Computed values

O8PaScTi2 (I-4) was studied in r2SCAN meta-GGA, where its energy above hull equals 39 meV/atom, its cohesive energy equals 7.12 eV/atom, its density equals 6.14 g/cm³ and its formation energy with spin-orbit coupling equals -3.584 eV/atom.
Within r²SCAN+rVV10, BeGdRbSe3 (Cmcm) is found to have an energy above hull of 44 meV/atom, a cohesive energy of 4.46 eV/atom and a density of 4.92 g/cm³.